DFT results

tetragonal KAgO (I4/mmm), fluorine atom occupying an oxygen lattice site, in the growth limit that most favours this defect
functional: r2SCAN with HSE06 band edges
defect formation energy of the +1 charge state for E$_F$ at the valence band edge: 0.81 eV
defect formation energy of the 0 charge state for E$_F$ at the valence band edge: 2.74 eV
defect formation energy of the -1 charge state for E$_F$ at the valence band edge: 5.06 eV

monoclinic AgZnInTe$_3$ (Cm), vacancy on the indium sublattice, in the growth limit that most favours this defect
functional: r2SCAN+rVV10 with HSE06 band edges
remark: further charges may be stable
defect formation energy of the +1 charge state for E$_F$ at the valence band edge: 2.35 eV
defect formation energy of the 0 charge state for E$_F$ at the valence band edge: 2.18 eV
defect formation energy of the -1 charge state for E$_F$ at the valence band edge: 2.21 eV
defect formation energy of the -2 charge state for E$_F$ at the valence band edge: 2.24 eV
defect formation energy of the -3 charge state for E$_F$ at the valence band edge: 2.97 eV

monoclinic K$_3$Al$_2$As$_3$ (P2$_1$/m), potassium interstitial, in the growth limit that most favours this defect
functional: r2SCAN+rVV10 with HSE06 band edges
defect formation energy of the +1 charge state for E$_F$ at the valence band edge: 0.35 eV
defect formation energy of the 0 charge state for E$_F$ at the valence band edge: 2.41 eV
defect formation energy of the -1 charge state for E$_F$ at the valence band edge: 4.64 eV

GaAlN2 (Pmc21), Si on Al's site, in the growth that favours it most
functional: r2SCAN with HSE06 band edges
defect formation energy of the +1 charge state for E$_F$ at the valence band edge: -2.56 eV
defect formation energy of the 0 charge state for E$_F$ at the valence band edge: 1.77 eV

orthorhombic ordered Sn$_{0.75}$Ge$_{0.25}$O$_2$ (Immm), dysprosium atom occupying a tin lattice site, Wyck. 2a, frac. coords. 0 0 0, most defect-favoring growth limit
functional: r2SCAN with HSE06 band edges
remark: further charges may be stable
defect formation energy of the +1 charge state for E$_F$ at the valence band edge: 3.66 eV
defect formation energy of the 0 charge state for E$_F$ at the valence band edge: 3.12 eV
defect formation energy of the -1 charge state for E$_F$ at the valence band edge: 4.05 eV

Ruddlesden-Popper K$_3$Zn$_2$F$_7$, oxygen atom occupying a fluorine lattice site, at (0, 0.5, 0.09), Wyckoff 8g, synthesis conditions most conducive to this defect
functional: r2SCAN with HSE06 band edges
defect formation energy of the +1 charge state for E$_F$ at the valence band edge: 0.63 eV
defect formation energy of the 0 charge state for E$_F$ at the valence band edge: 1.80 eV
defect formation energy of the -1 charge state for E$_F$ at the valence band edge: 4.87 eV

CsNa8B21O36 (I-4), interstitial H, in the growth that favours it most
functional: r2SCAN with HSE06 band edges
defect formation energy of the +1 charge state for E$_F$ at the valence band edge: -2.06 eV
defect formation energy of the -1 charge state for E$_F$ at the valence band edge: 5.68 eV

SrZnAsF (P4/nmm), La on Sr's site, in the growth that favours it most
functional: r2SCAN with HSE06 band edges
remark: further charges may be stable
defect formation energy of the +1 charge state for E$_F$ at the valence band edge: -0.69 eV
defect formation energy of the 0 charge state for E$_F$ at the valence band edge: 0.80 eV

monoclinic Sr$_2$YAg$_5$S$_6$ (C2/m), vacancy on the sulfur sublattice, most favourable growth environment for this defect, position 4i, (x, y, z) = (0.16, 0, 0.11)
functional: r2SCAN with HSE06 band edges
defect formation energy of the +2 charge state for E$_F$ at the valence band edge: 0.44 eV
defect formation energy of the +1 charge state for E$_F$ at the valence band edge: 1.14 eV
defect formation energy of the 0 charge state for E$_F$ at the valence band edge: 1.50 eV
defect formation energy of the -1 charge state for E$_F$ at the valence band edge: 3.78 eV
defect formation energy of the -2 charge state for E$_F$ at the valence band edge: 6.20 eV

monoclinic GaAl$_2$Sb$_3$ (Cc), magnesium atom occupying an aluminum lattice site, Wyck. 4a, frac. coords. 0.0 0.42 1.0, most defect-favoring growth limit
functional: r2SCAN+rVV10 with HSE06 band edges
defect formation energy of the 0 charge state for E$_F$ at the valence band edge: 0.94 eV
defect formation energy of the -1 charge state for E$_F$ at the valence band edge: 0.97 eV

wurtzite-stannite CZTS, vacancy on the sulfur sublattice, 4b position, fractional coordinates 0.24, 0.16, 0.36, optimal growth conditions for forming the defect
functional: r2SCAN with HSE06 band edges
remark: further charges may be stable
defect formation energy of the 0 charge state for E$_F$ at the valence band edge: 1.12 eV

cubic Au$_3$NbTe$_4$ (P$\bar{4}$3m), dysprosium atom occupying a gold lattice site, in the growth limit that most favours this defect
functional: r2SCAN+rVV10 with HSE06 band edges
defect formation energy of the +2 charge state for E$_F$ at the valence band edge: 1.73 eV
defect formation energy of the +1 charge state for E$_F$ at the valence band edge: 1.96 eV
defect formation energy of the 0 charge state for E$_F$ at the valence band edge: 2.76 eV
defect formation energy of the -2 charge state for E$_F$ at the valence band edge: 5.96 eV

CaAgBi (P63mc), Te on Bi's site, in the growth that favours it most
functional: r2SCAN+rVV10 with HSE06 band edges
defect formation energy of the +1 charge state for E$_F$ at the valence band edge: 1.60 eV
defect formation energy of the 0 charge state for E$_F$ at the valence band edge: 1.72 eV

tetragonal ordered Ba$_{0.8}$Sr$_{0.2}$O (I4/m), nitrogen atom occupying an oxygen lattice site, 2b position, fractional coordinates 0, 0, 0.5, optimal growth conditions for forming the defect
functional: r2SCAN with HSE06 band edges
defect formation energy of the 0 charge state for E$_F$ at the valence band edge: 1.14 eV
defect formation energy of the -1 charge state for E$_F$ at the valence band edge: 3.40 eV

Zn2SeS (P3m1), Al on Zn's site, site 1b at 1/3 2/3 0.48, in the growth that favours it most
functional: r2SCAN with HSE06 band edges
defect formation energy of the +1 charge state for E$_F$ at the valence band edge: -1.47 eV
defect formation energy of the 0 charge state for E$_F$ at the valence band edge: 1.16 eV

Al2BiSb (I-42d), interstitial Sb, in the growth that favours it most
functional: r2SCAN+rVV10 with HSE06 band edges
remark: further charges may be stable
defect formation energy of the -1 charge state for E$_F$ at the valence band edge: 3.96 eV

rhombohedral ordered Hg$_{0.25}$Cd$_{0.75}$Cl$_2$ (R$\bar{3}$m), lithium atom occupying a cadmium lattice site, at the chemical potentials of the host's decomposition phases
functional: r2SCAN+rVV10 with HSE06 band edges
remark: further charges may be stable
defect formation energy of the +1 charge state for E$_F$ at the valence band edge: 1.84 eV
defect formation energy of the 0 charge state for E$_F$ at the valence band edge: 1.36 eV
defect formation energy of the -1 charge state for E$_F$ at the valence band edge: 2.58 eV

Y$_2$ZnSe$_4$ spinel, magnesium atom occupying an yttrium lattice site, in the growth limit that most favours this defect
functional: r2SCAN+rVV10 with HSE06 band edges
remark: further charges may be stable
defect formation energy of the 0 charge state for E$_F$ at the valence band edge: 1.23 eV
defect formation energy of the -1 charge state for E$_F$ at the valence band edge: 1.37 eV

c-boron arsenide, aluminum atom occupying a boron lattice site, in the growth limit that most favours this defect
functional: r2SCAN with HSE06 band edges
defect formation energy of the 0 charge state for E$_F$ at the valence band edge: 2.09 eV

wurtzite gallium nitride (P6$_3$mc), tungsten interstitial, in the growth limit that most favours this defect
functional: r2SCAN with HSE06 band edges
remark: further charges may be stable
defect formation energy of the +3 charge state for E$_F$ at the valence band edge: 4.09 eV
defect formation energy of the +2 charge state for E$_F$ at the valence band edge: 5.58 eV
defect formation energy of the +1 charge state for E$_F$ at the valence band edge: 8.10 eV

beta-strontium cyanamide (R$\bar{3}$m), yttrium atom occupying a strontium lattice site, in the growth limit that most favours this defect
functional: r2SCAN with HSE06 band edges
defect formation energy of the +1 charge state for E$_F$ at the valence band edge: -2.16 eV
defect formation energy of the -1 charge state for E$_F$ at the valence band edge: 6.10 eV

sulvanite-type copper vanadium selenide, vacancy on the vanadium sublattice, in the growth limit that most favours this defect
functional: r2SCAN with HSE06 band edges
remark: further charges may be stable
defect formation energy of the -1 charge state for E$_F$ at the valence band edge: 2.48 eV
defect formation energy of the -2 charge state for E$_F$ at the valence band edge: 3.73 eV
defect formation energy of the -3 charge state for E$_F$ at the valence band edge: 5.49 eV
defect formation energy of the -4 charge state for E$_F$ at the valence band edge: 7.84 eV
defect formation energy of the -5 charge state for E$_F$ at the valence band edge: 9.88 eV

rhombohedral MgZrN$_2$ (R$\bar{3}$m), nickel atom occupying a zirconium lattice site, in the growth limit that most favours this defect
functional: r2SCAN with HSE06 band edges
remark: further charges may be stable
defect formation energy of the 0 charge state for E$_F$ at the valence band edge: 3.58 eV
defect formation energy of the -1 charge state for E$_F$ at the valence band edge: 4.49 eV
defect formation energy of the -2 charge state for E$_F$ at the valence band edge: 5.44 eV
defect formation energy of the -3 charge state for E$_F$ at the valence band edge: 8.46 eV

orthorhombic CaY$_2$S$_4$ (Pnma), magnesium atom occupying an yttrium lattice site, growth environment most conducive to this defect, lattice site 4c (0.39, 0.25, 0.92)
functional: r2SCAN with HSE06 band edges
remark: further charges may be stable
defect formation energy of the +1 charge state for E$_F$ at the valence band edge: 1.54 eV
defect formation energy of the 0 charge state for E$_F$ at the valence band edge: 1.46 eV
defect formation energy of the -1 charge state for E$_F$ at the valence band edge: 1.79 eV

CdZn3Se4 (Amm2), N on Se's site, site 2b at 0.5 0 0.86, in the growth that favours it most
functional: r2SCAN+rVV10 with HSE06 band edges
remark: further charges may be stable
defect formation energy of the +1 charge state for E$_F$ at the valence band edge: 3.65 eV
defect formation energy of the 0 charge state for E$_F$ at the valence band edge: 2.81 eV
defect formation energy of the -1 charge state for E$_F$ at the valence band edge: 2.89 eV

tetragonal calcium carbide (CaC$_2$) (I4/mmm), vacancy on the carbon sublattice, in the growth limit that most favours this defect
functional: r2SCAN with HSE06 band edges
defect formation energy of the +1 charge state for E$_F$ at the valence band edge: 1.25 eV
defect formation energy of the 0 charge state for E$_F$ at the valence band edge: 2.92 eV
defect formation energy of the -2 charge state for E$_F$ at the valence band edge: 9.00 eV

monoclinic C$_{11}$H$_{10}$O$_3$ (P2$_1$), fluorine atom occupying an oxygen lattice site, Wyckoff position 2a at (0.13, 0.5, 0.02), chemical potentials set by the host's decomposition phases
functional: r2SCAN+rVV10 with HSE06 band edges
defect formation energy of the +1 charge state for E$_F$ at the valence band edge: 0.01 eV
defect formation energy of the 0 charge state for E$_F$ at the valence band edge: 0.51 eV
defect formation energy of the -1 charge state for E$_F$ at the valence band edge: 3.16 eV

monoclinic BaSrMgSi$_2$O$_7$ (P2$_1$), lithium atom occupying a strontium lattice site, in the growth limit that most favours this defect
functional: r2SCAN with HSE06 band edges
remark: further charges may be stable
defect formation energy of the 0 charge state for E$_F$ at the valence band edge: 2.12 eV
defect formation energy of the -1 charge state for E$_F$ at the valence band edge: 3.91 eV

monoclinic K$_4$Na$_2$Si$_6$O$_{15}$ (C2/c), vacancy on the oxygen sublattice, 8f site at (0.14, 0.11, 0.62), most favorable growth conditions for the defect
functional: r2SCAN with HSE06 band edges
remark: further charges may be stable
defect formation energy of the +2 charge state for E$_F$ at the valence band edge: -5.43 eV
defect formation energy of the +1 charge state for E$_F$ at the valence band edge: -2.03 eV
defect formation energy of the 0 charge state for E$_F$ at the valence band edge: 0.67 eV

orthorhombic Ca$_2$TiO$_4$ (Pnma), vanadium atom occupying a titanium lattice site, in the growth limit that most favours this defect
functional: r2SCAN with HSE06 band edges
defect formation energy of the +1 charge state for E$_F$ at the valence band edge: -3.67 eV
defect formation energy of the -1 charge state for E$_F$ at the valence band edge: 4.91 eV

triclinic Bi$_{25}$GaO$_{39}$ (P1), nickel atom occupying a gallium lattice site, in the growth limit that most favours this defect
functional: r2SCAN with HSE06 band edges
defect formation energy of the 0 charge state for E$_F$ at the valence band edge: 0.94 eV
defect formation energy of the -1 charge state for E$_F$ at the valence band edge: 2.86 eV
defect formation energy of the -2 charge state for E$_F$ at the valence band edge: 6.21 eV

kesterite Cu2ZnGeS4 (I-4), Ge on Zn's site, in the growth that favours it most
functional: r2SCAN with HSE06 band edges
remark: further charges may be stable
defect formation energy of the +2 charge state for E$_F$ at the valence band edge: -0.25 eV
defect formation energy of the +1 charge state for E$_F$ at the valence band edge: 0.42 eV
defect formation energy of the 0 charge state for E$_F$ at the valence band edge: 1.34 eV